Calculated properties

BiTe2Y3 in C2/m
functional: PBEsol
unit cell volume: 346.2 Å³
number of formula units Z: 2

LiGaVO4 in C2/m
functional: r2SCAN+U
unit cell volume (Z = 4): 283.6 Å³

BaNiO3Rb in Cmce
functional: PBE+U
unit cell volume: 881.8 Å³
number of formula units Z: 8

CuInSn in P63mc
functional: r2SCAN
conventional cell volume: 129.5 Å³
number of formula units Z: 2

NbAuGe in Pnma
functional: r2SCAN
cell volume V (Z = 4): 205.2 Å³

YSc4GaN6 in P3m1
functional: MACE-MPA-0 (machine-learned potential)
unit cell volume (12 atoms): 140.4 Å³

O3SbSc in R-3
functional: optB86b-vdW
unit cell volume (hexagonal axes, Z = 6): 484.2 Å³

Ge3La2PdPt4 in P-4m2
functional: r2SCAN
volume of the conventional unit cell: 195.8 Å³
number of formula units Z: 1

C13H9N5O5Zn in C2/c
functional: r2SCAN+rVV10
unit cell volume: 1250 Å³
number of atoms in the cell: 132

Al2TaTi in Pmmm
functional: r2SCAN+rVV10
unit cell volume: 64.78 Å³
number of formula units Z: 1

NaSeO2F in P21/m
functional: r2SCAN
unit cell volume (Z = 2): 147.8 Å³

CaLaCu4 in Imm2
functional: r2SCAN
unit cell volume: 228.8 Å³
number of formula units Z: 2

CCo2La2Sn in Immm
functional: r2SCAN
unit cell volume: 243.0 Å³
number of atoms in the cell: 12

S in Pnnm
functional: r2SCAN+D3(BJ)
conventional cell volume (24 atoms): 612.9 Å³
volume per atom: 25.54 Å³

Ru2WZn in P4/mmm
functional: HSE06
unit cell volume (Z = 1): 56.36 Å³

C2VW in P4/mmm
functional: r2SCAN
cell volume (Z = 1): 39.07 Å³

AuTe4Y5 in I4/m
functional: r2SCAN
unit cell volume: 580.2 Å³
number of atoms in the cell: 20

CsFe2RbTe4 in C2
functional: r2SCAN+rVV10
unit-cell volume: 580.6 Å³
number of formula units Z: 2

B2CsNbO6 in Pmn21
functional: r2SCAN
volume of the unit cell: 295.8 Å³
number of formula units Z: 2

CGeTi2 MAX phase
functional: optB88-vdW
volume of the unit cell (Z = 2): 107.2 Å³
volume per atom: 13.40 Å³

HSi9 in R-3m
functional: PBE
volume of the conventional unit cell (hexagonal axes, 60 atoms): 1222 Å³

Sr2PuVO6 in P21/c
functional: r2SCAN+U
unit cell volume: 272.2 Å³
number of atoms in the cell: 20

O4SrTe in Pbcn
functional: r2SCAN
cell volume: 370.4 Å³
number of atoms in the cell: 24
volume per atom: 15.43 Å³

MgO2Zn in P3m1
functional: PBEsol
cell volume: 142.3 Å³
number of formula units Z: 3
volume per atom: 11.86 Å³